First-principles data

We ran r²SCAN with HSE06 band edges on a crystalline W₃Pt gate on a-ZrO₂, with 7 O/nm² at the interface (remark: a learned potential made the glass; doubtful) and found that its p-type barrier height is 3.119 eV.